DFT results

Formula & Symmetry & Case & Theory & γ$_{surf}$ [J/m^2] \\
\hline
Mn$_3$RhAs$_4$ & P2/m & (1 0 $\bar{1}$) surface & r2SCAN & 0.84 \\